Computed values

crystal & space group & case & method & result \\
\hline
LiTaF$_{6}$ & R-3 & - & DFT (r2SCAN) & G-modulus 19.1 GPa; E 38.0 GPa; transverse contraction ratio 0.00; density 4.71 g/cc; incompressibility K 9.7 GPa; universal elastic anisotropy index 1.9 \\
Ni2IrSn & P4/mmm & - & DFT (r2SCAN) & imaginary part of the interband dielectric function at 3 eV 11; imaginary part of the interband dielectric function at 5 eV 7.8 \\
pseudowollastonite-type SrGeO$_{3}$ & - & valence-band holes & HSE06 with spin–orbit coupling & Seebeck coefficient (1e+18 cm⁻³ doping, 600 K) 774 uV/K; Seebeck coefficient (1e+19 cm⁻³ doping, 600 K) 576 uV/K; Seebeck coefficient (1e+20 cm⁻³ doping, 600 K) 378 uV/K; Seebeck coefficient (1e+21 cm⁻³ doping, 600 K) 181 uV/K \\
BaAg$_{2}$SiSeS$_{3}$ & P1 & - & DFT (r2SCAN) & mean on-site interatomic force constant (IFC) for Ag 49 N/m; mean on-site interatomic force constant (IFC) for Ba 57 N/m; mean on-site interatomic force constant (IFC) for Si 281 N/m; mean on-site interatomic force constant (IFC) for Se 124 N/m; mean on-site interatomic force constant (IFC) for S 132 N/m \\